DFT results

Crystal	Symmetry	Theory	Result	experiment
Ba2Au4ZnGe3	P-4m2	mBEEF	density of states within about 0.4 eV of the Fermi level 0.410 states/eV per atom	-
monoclinic H1 Na2 O4 P1	P2$_{1}$	DFT-r2SCAN	energy of formation -2.17 eV per atom	H1 Na2 O4 P1 (P21/m): formation enthalpy -1748.1 kJ/mol, or -2.2647 eV/atom (298 K)